DFT (r2SCAN) gives V<sub>12</sub>PtAl<sub>3</sub> in Pmmm a resistivity × MFP, worst axis of 22.1 ×10⁻¹⁶ Ω m².
DFT (r2SCAN) predicts that YMg<sub>2</sub>Pd<sub>4</sub>Sn in R-3m has a resistivity × MFP, worst axis of 25.9 ×10⁻¹⁶ Ω m².
DFT (r2SCAN) predicts that Zr<sub>5</sub>TiZn<sub>3</sub> in P6<sub>3</sub>/mcm has a resistivity × MFP, worst axis of 71.5 ×10⁻¹⁶ Ω m².
DFT (r2SCAN) predicts that Ca<sub>3</sub>IrGa<sub>3</sub> in C2/m has a resistivity × MFP, worst axis of 47.1 ×10⁻¹⁶ Ω m².
DFT (r2SCAN) gives CaAgGa in P-6m2 a resistivity × MFP, worst axis of 12.9 ×10⁻¹⁶ Ω m².
r²SCAN+rVV10 predicts that Ba<sub>2</sub>SrAs in R3m has a resistivity × MFP, worst axis of 193 ×10⁻¹⁶ Ω m² and a charge-current spin polarization P<sub>j</sub> of 64 %.
DFT (r2SCAN) gives Cu<sub>9</sub>Se<sub>8</sub> in P1 a resistivity × MFP, worst axis of 20.2 ×10⁻¹⁶ Ω m².
DFT (r2SCAN) gives CaPtIn in P-62m a resistivity × MFP, worst axis of 19.7 ×10⁻¹⁶ Ω m².
DFT (r2SCAN) predicts that Sc<sub>2</sub>Pd<sub>4</sub>GaSi in Amm2 has a resistivity × MFP, worst axis of 39.1 ×10⁻¹⁶ Ω m².
DFT (r2SCAN) predicts that Fe4Ge in I4/m has a resistivity × MFP, worst axis of 11.3 ×10⁻¹⁶ Ω m² and a charge-current spin polarization P<sub>j</sub> of 71 %.
DFT (r2SCAN) gives VFe5Rh6 in P2/m a resistivity × MFP, worst axis of 23.5 ×10⁻¹⁶ Ω m² and a charge-current spin polarization P<sub>j</sub> of 44 %.
DFT (r2SCAN) gives ZrRhPdAl in I-4m2 a resistivity × MFP, worst axis of 57.9 ×10⁻¹⁶ Ω m².